Q: What does r2SCAN give for HfTa<sub>5</sub>B<sub>4</sub> (space group P4/m, #83)?
A: The Fermi-level density of states is 0.33 per eV per atom.